Computed values

Q: What does CHGNet 0.3.0 (machine-learned potential) give for LaNi2Ge (space group Cmcm, no. 63)?
A: The volume of the unit cell (Z = 4) is 287.7 Å³.